| Formula | Functional | Frequency ω of the strongest infrared-active mode [cm⁻¹] | Intensity of the strongest IR band [km/mol] | Total integrated IR intensity [km/mol] | Wavenumber of the highest-lying longitudinal polar phonon [cm⁻¹] |
|---|---|---|---|---|---|
| O'-form phosphoric anhydride | r²SCAN+rVV10 and r²SCAN | 958 | 1697 | 5986 | 1415 |
| K2NiF4-type NiPr2O4 | r²SCAN+U and HSE06 | 284 | 2041 | 5350 | 743 |